Calculated properties

Cd1 K2 O6 Se2 (space group No. 166), Ba-on-K substitution, in the growth environment that most promotes this defect by r²SCAN with HSE06 band edges (remark: further charges may be stable) → E_form at the VBM (q = +1) -1.91 eV
S3 Se3 Si1 Y8 (space group No. 166) by r2SCAN meta-GGA → real permittivity ε′ at 633 nm -1.7, imaginary relative permittivity (2nk) at 633 nm 6.3